MgSi2O5 (Cmcm, orthorhombic); r²SCAN; V/N: 9.5 Å³/atom
Zn26SnTe27 (P3m1); r²SCAN+rVV10; V/N: 28.5 Å³/atom
MgAl3 (Pm-3m, cubic); r²SCAN; V/N: 17.3 Å³/atom
Pd8Bi2As (P4/mmm, tetragonal); r²SCAN; V/N: 17.1 Å³/atom
CuIn2AsTe2 (I-4m2, tetragonal); LDA+SOC; V/N: 28.2 Å³/atom
VH2Cl6 (C2, monoclinic); r²SCAN+U+rVV10; V/N: 23.7 Å³/atom
Pd2ZnSi (Cmcm, orthorhombic); r²SCAN; V/N: 14.2 Å³/atom
BaRhCoSnSi (Imm2, orthorhombic); LDA; V/N: 20.4 Å³/atom